DFT results

Crystal & Space group & Theory & Distance to the convex hull [meV atom⁻¹] & Cohesive energy (E_coh) [eV atom⁻¹] & Density of states at the Fermi level [per eV per atom] & Bare Sommerfeld coefficient [mJ/(mol K²)] & ρ [g/cm³] \\
\hline
Ba1 Ga4 Mg1 & P6/mmm & r2SCAN & 56 & 2.90 & 0.52 & 7.38 & 5.33 \\